Calculated properties

When orthorhombic Pb3Ta2Nb2O13 (space group Pmma) is calculated with DFT (r2SCAN), the magnetic moment per formula unit is 0.00 μB.
When Mg6Ni3Fe2O12 (space group P-3m1) is calculated with r2SCAN+U (remark: the magnetic order is undecided), the magnetic moment per formula unit is 2.67 μB.